Calculated properties

Within DFT-LDA, ZrVSiGe (Pmm2) is found to have a cell volume (Z = 2) of 124.7 Å³.
Within rSCAN, wurtzite aluminum nitride (P63mc) is found to have a cell volume (Z = 2) of 41.39 Å³.
Within PBE+D3(BJ), Hf2Pt3S2Se8 (P-3m1) is found to have a volume of the unit cell of 323.3 Å³, a number of atoms in the cell of 15 and a volume per atom of 21.55 Å³.
NiTe (R-3m) was studied in rev-vdW-DF2, where its cell volume (hexagonal axes) equals 238.1 Å³ and its number of atoms in the cell equals 12.
FePd2Pt (P4/mmm) was studied in r2SCAN meta-GGA, where its cell volume V (Z = 1) equals 57.92 Å³ and its volume per atom equals 14.48 Å³.
Within Stillinger-Weber (force field), HgZn2Te3 (P3m1) is found to have a cell volume of 180.2 Å³, a number of atoms in the cell of 6 and a volume per atom of 30.04 Å³.
Ta2Cr (I4/mmm) was studied in DFT-LDA, where its unit cell volume (Z = 2) equals 90.43 Å³.
InGaBP3 (Cm) was studied in MACE-MPA-0 (machine-learned potential), where its volume of the conventional unit cell equals 458.7 Å³ and its number of atoms in the cell equals 24.
In2AlBAs4 (Amm2) was studied in r2SCAN meta-GGA, where its unit cell volume (16 atoms) equals 367.9 Å³ and its volume per atom equals 23.00 Å³.
CoPt8 (I4/mmm) was studied in HSE06 hybrid DFT (remark: doubtful), where its volume of the unit cell equals 269.1 Å³, its number of atoms in the cell equals 18 and its volume per atom equals 14.95 Å³.
Li2ZnSiS4 (Pmn21) was studied in r²SCAN+rVV10, where its unit cell volume equals 304.5 Å³, its number of atoms in the cell equals 16 and its volume per atom equals 19.03 Å³.
Within HISS, MnGaSi (P4/nmm) is found to have a cell volume of 70.38 Å³ and a number of atoms in the cell of 6.